Simulation summary

When CaPt₃O₆ in Cmmm (temperature: 300) is calculated with Boltzmann equation in PET-MAD, on a structure that the potential relaxed and DFT didn't, the mean lattice thermal conductivity κ_L at 300 K (BTE, machine learning potential) is 46.38 W/(m·K), the phonon thermal conductivity in the direction of highest conductivity at 300 K from Boltzmann transport calculations with an ML potential is 56.62 W/(m·K), the smallest eigenvalue of κ_lat (ML potential, phonon BTE, T = 300 K) is 35.77 W/(m·K), the κ_L anisotropy (max/min) at 300 K from the phonon BTE with an ML potential is 1.58, the direction-averaged LTC in the isotopically pure limit at 300 K (MLP-based phonon BTE) is 47.04 W/(m·K) and the average phonon linewidth-to-frequency ratio at 300 K from the Boltzmann transport equation with a machine-learned interatomic potential is 0.60 %.

When Sr₃TeO₆ in P2₁/c (temperature: 300) is calculated with Boltzmann equation in PET-MAD, on a structure that the potential relaxed and DFT didn't, the mean lattice thermal conductivity κ_L at 300 K (BTE, machine learning potential) is 1.31 W/(m·K), the phonon thermal conductivity in the direction of highest conductivity at 300 K from Boltzmann transport calculations with an ML potential is 1.61 W/(m·K), the smallest eigenvalue of κ_lat (ML potential, phonon BTE, T = 300 K) is 1.03 W/(m·K), the κ_L anisotropy (max/min) at 300 K from the phonon BTE with an ML potential is 1.56, the direction-averaged LTC in the isotopically pure limit at 300 K (MLP-based phonon BTE) is 1.31 W/(m·K) and the average phonon linewidth-to-frequency ratio at 300 K from the Boltzmann transport equation with a machine-learned interatomic potential is 3.06 %.

We ran Boltzmann equation in PET-MAD, on a structure that the potential relaxed and DFT didn't on Be₂GeO₄ in R-3 (temperature: 300) and found that its mean lattice thermal conductivity κ_L at 300 K (BTE, machine learning potential) is 30.50 W/(m·K), its phonon thermal conductivity in the direction of highest conductivity at 300 K from Boltzmann transport calculations with an ML potential is 39.77 W/(m·K), its smallest eigenvalue of κ_lat (ML potential, phonon BTE, T = 300 K) is 25.86 W/(m·K), its κ_L anisotropy (max/min) at 300 K from the phonon BTE with an ML potential is 1.54, its direction-averaged LTC in the isotopically pure limit at 300 K (MLP-based phonon BTE) is 32.05 W/(m·K) and its average phonon linewidth-to-frequency ratio at 300 K from the Boltzmann transport equation with a machine-learned interatomic potential is 0.40 %.

When SiAs in P63/mmc (temperature: 300) is calculated with Boltzmann equation in PET-MAD, on a structure that the potential relaxed and DFT didn't, the mean lattice thermal conductivity κ_L at 300 K (BTE, machine learning potential) is 93.10 W/(m·K), the phonon thermal conductivity in the direction of highest conductivity at 300 K from Boltzmann transport calculations with an ML potential is 135.72 W/(m·K), the smallest eigenvalue of κ_lat (ML potential, phonon BTE, T = 300 K) is 7.85 W/(m·K), the κ_L anisotropy (max/min) at 300 K from the phonon BTE with an ML potential is 17.29, the direction-averaged LTC in the isotopically pure limit at 300 K (MLP-based phonon BTE) is 94.50 W/(m·K) and the average phonon linewidth-to-frequency ratio at 300 K from the Boltzmann transport equation with a machine-learned interatomic potential is 0.22 %.

We ran Boltzmann equation in PET-MAD, on a structure that the potential relaxed and DFT didn't on Be₄AlAsPo₄ in R3m (temperature: 300) and found that its mean lattice thermal conductivity κ_L at 300 K (BTE, machine learning potential) is 34.22 W/(m·K), its phonon thermal conductivity in the direction of highest conductivity at 300 K from Boltzmann transport calculations with an ML potential is 41.26 W/(m·K), its smallest eigenvalue of κ_lat (ML potential, phonon BTE, T = 300 K) is 20.13 W/(m·K), its κ_L anisotropy (max/min) at 300 K from the phonon BTE with an ML potential is 2.05, its direction-averaged LTC in the isotopically pure limit at 300 K (MLP-based phonon BTE) is 34.22 W/(m·K) and its average phonon linewidth-to-frequency ratio at 300 K from the Boltzmann transport equation with a machine-learned interatomic potential is 0.50 %.